DFT results

## monoclinic Ru2CuOI6 [No. 12]
r2SCAN+rVV10 results
remark: the magnetic order is undecided
total spin moment: 0.67 μB per formula unit

## spinel MnCr2S4 [Fd-3m]
vdW-DF-cx results
total spin moment: 1.00 μB per formula unit

## trigonal TiBr2 [No. 164]
LAK results
remark: in its own antiferromagnetic order
total spin moment: 0.00 μB per formula unit

## monoclinic Ga4Y2Ba6O15 [No. 13]
DFT-r2SCAN results
total spin moment: 0.00 μB per formula unit

## B2 FeCo [No. 221]
WC results
total spin moment: 4.43 μB per formula unit

## trigonal Nb3SeI7 [No. 156]
r2SCAN+rVV10 results
total spin moment: 0.00 μB per formula unit

## orthorhombic NaAl(CO3)(OH)2 [No. 74]
DFT-HSE06 results
total spin moment: 0.00 μB per formula unit

## Ni2P [P-62m]
vdW-DF2 results
total spin moment: 0.00 μB per formula unit